{"formula": "anticotunnite magnesium silicide", "xc": "r2SCAN with spin–orbit coupling", "remark": "The undoped crystal's own electrons and holes change the coefficient by 10 μV/K or more up to 10²¹ per cm³ at 300 K, up to 10²¹ at 600 K and up to 10²¹ at 900 K, and the second set's often at heavier doping and lower temperature too. Those values hang on the overlap, and on giving electrons and holes the same relaxation time. r2SCAN can close a real gap", "undoped Seebeck coefficient at 300 K in the density-of-states scattering model [μV K⁻¹]": -9, "undoped Seebeck coefficient at 600 K in the density-of-states scattering model [μV K⁻¹]": -13, "undoped Seebeck coefficient at 900 K in the density-of-states scattering model [μV K⁻¹]": -14}
{"formula": "ordered Mg0.2Hg0.4Cd0.4Se", "sg": "I-4m2", "xc": "r2SCAN with spin–orbit coupling", "remark": "The undoped crystal's own electrons and holes change the coefficient by 10 μV/K or more up to 10¹⁸ per cm³ at 600 K and up to 10¹⁹ at 900 K, and the second set's often at heavier doping and lower temperature too. Those values, of which some even have their sign reversed, hang on the gap, and on giving electrons and holes the same relaxation time. r2SCAN usually makes a gap too narrow. HSE06 gives these bands a gap of 0.87 eV", "undoped Seebeck coefficient at 300 K in the density-of-states scattering model [μV K⁻¹]": -741, "undoped Seebeck coefficient at 600 K in the density-of-states scattering model [μV K⁻¹]": -352, "undoped Seebeck coefficient at 900 K in the density-of-states scattering model [μV K⁻¹]": -226}
{"formula": "BaCaMgSbP", "sg": "Cmc21", "xc": "r2SCAN with spin–orbit coupling", "remark": "The undoped crystal's own electrons and holes change the coefficient by 10 μV/K or more up to 10¹⁸ per cm³ at 900 K, and the second set's often at heavier doping and lower temperature too. Those values hang on the gap, and on giving electrons and holes the same relaxation time. r2SCAN usually makes a gap too narrow. HSE06 gives these bands a gap of 1.19 eV", "undoped Seebeck coefficient at 600 K in the density-of-states scattering model [μV K⁻¹]": -619, "undoped Seebeck coefficient at 900 K in the density-of-states scattering model [μV K⁻¹]": -432}
{"formula": "AgTiF5", "sg": "Immm", "xc": "r2SCAN with spin–orbit coupling", "undoped Seebeck coefficient at 900 K in the density-of-states scattering model [μV K⁻¹]": -395}
{"formula": "copper gallium telluride", "sg": "P3m1", "xc": "r2SCAN with spin–orbit coupling", "remark": "The undoped crystal's own electrons and holes change the coefficient by 10 μV/K or more up to 10²⁰ per cm³ at 300 K, up to 10²¹ at 600 K and up to 10²¹ at 900 K, and the second set's often at heavier doping and lower temperature too. Those values, of which some even have their sign reversed, hang on the overlap, and on giving electrons and holes the same relaxation time. r2SCAN can close a real gap", "undoped Seebeck coefficient at 300 K in the density-of-states scattering model [μV K⁻¹]": -20, "undoped Seebeck coefficient at 600 K in the density-of-states scattering model [μV K⁻¹]": -17, "undoped Seebeck coefficient at 900 K in the density-of-states scattering model [μV K⁻¹]": -16}
{"formula": "CuGaTeSe", "sg": "Cc", "xc": "r2SCAN with spin–orbit coupling", "remark": "The undoped crystal's own electrons and holes change the coefficient by 10 μV/K or more up to 10¹⁹ per cm³ at 900 K, and the second set's often at heavier doping and lower temperature too. Those values hang on the gap, and on giving electrons and holes the same relaxation time. r2SCAN usually makes a gap too narrow. HSE06 gives these bands a gap of 1.26 eV", "undoped Seebeck coefficient at 300 K in the density-of-states scattering model [μV K⁻¹]": -1021, "undoped Seebeck coefficient at 600 K in the density-of-states scattering model [μV K⁻¹]": -512, "undoped Seebeck coefficient at 900 K in the density-of-states scattering model [μV K⁻¹]": -334}
{"formula": "monoclinic InSe", "sg": "C2/m", "xc": "r2SCAN with spin–orbit coupling", "undoped Seebeck coefficient at 600 K in the density-of-states scattering model [μV K⁻¹]": -324, "undoped Seebeck coefficient at 900 K in the density-of-states scattering model [μV K⁻¹]": -225}
{"formula": "ilmenite-type CuVO3", "sg": "R-3", "xc": "HSE06 with spin–orbit coupling", "undoped Seebeck coefficient at 900 K in the density-of-states scattering model [μV K⁻¹]": -473}